Calculated properties

At the r²SCAN level, orthorhombic Pd₅Pt₆Sb (space group Immm, no. 71) shows a states at Fermi level with spin-orbit coupling of 1.15 per eV per atom.
At the r²SCAN level, monoclinic Au₂Cu₃Zn₄ (space group C2/m, no. 12) shows a mean interband ε2 from 800 to 2500 nm of 24.
At the r2SCAN+rVV10 level, monoclinic Pt₂S₆Sn (space group C2/m, no. 12) shows a layer electron affinity of 4.73 eV, a layer thickness between outermost nuclei of 2.82 Å, a layer spacing in the crystal of 5.61 Å and a shortest contact between layers of 3.57 Å.
According to r2SCAN+rVV10, Al2Se3 (space group P3m1) has an isochoric specific heat at 298 K of 0.389 J/(g K).
According to PBEsol, a (101̄0) slab of hexagonal IrRhTa (space group P6₃/mmc, no. 194) (7.6 Å thick) has a surface energy of 2.63 J/m².
At the r²SCAN level, orthorhombic O₄SeSiSm₂ (space group Pbcm, no. 57) (remark: without LO-TO splitting) shows a top optical phonon of 967 cm⁻¹.
According to r2SCAN+rVV10, rhombohedral AgCl₁₂Cs₄Sb₂ (space group R3̄m, no. 166) has a reflectance (450 nm) of 13 %, a reflectance (550 nm) of 10 %, a reflectance (633 nm) of 7 % and a reflectance (650 nm) of 6 %.
According to HSE06 with spin–orbit coupling, conduction-band electrons in hexagonal AsLi₃ (space group P6₃/mmc, no. 194) has a Seebeck coefficient at 900 K (doping 1e+18 per cm³) of -536 μV/K, a Seebeck coefficient at 900 K (doping 1e+19 per cm³) of -342 μV/K and a Seebeck coefficient at 900 K (doping 1e+20 per cm³) of -159 μV/K.
At the r2SCAN+rVV10 with HSE06 band edges level, Si on Ga's site in Bi3GaS6 (space group Cmc21) (in the growth that favours it most) shows a formation energy with Fermi level at valence band top (charge +1) of -1.40 eV, a formation energy with Fermi level at valence band top (charge 0) of 0.74 eV and a formation energy with Fermi level at valence band top (charge -1) of 2.97 eV.
According to r2SCAN+rVV10, triclinic CrCsS₄U (space group P1̄, no. 2) has an energy of formation of -1.42 eV per atom.
According to r²SCAN, tetragonal Cu₃MnPt₁₂ (space group P4/mmm, no. 123) has a magnetisation of 0.24 T and a spin polarisation at Fermi level of 3 %.
According to r²SCAN, tetragonal MoPdZr₂ (space group P4/mmm, no. 123) has a mean Bader charge (Zr) of 1.27 e, a mean Bader charge (Mo) of -1.17 e and a mean Bader charge (Pd) of -1.38 e.
According to r2SCANh, monoclinic Al₃₁Ge₁₆S₁₆Sb (space group P2, no. 3) has an energy of formation of -0.50 eV per atom.
According to r²SCAN, rhombohedral CuRh₄Sn₂Y (space group R3̄m, no. 166) (remark: metallic, and in good metals electrons carry most of the heat) has a bulk over shear modulus of 3.29, a longitudinal sound speed of 4.54 km/s, a transverse sound speed of 2.11 km/s, a mean sound speed of 2.38 km/s, a Debye temperature of 279 K and a minimum lattice thermal conductivity of 0.76 W/(m K).
According to r2SCAN+SOC, Ta4W2TiAl (space group P4/mmm) (2 + 2 superlattice) has a volume of 17.0 Å³ per atom.
According to r²SCAN, La3YCo2 (space group C2/m) has a nearest neighbours (La–Co) of 2.47 Å and a nearest neighbours (Y–Co) of 2.73 Å.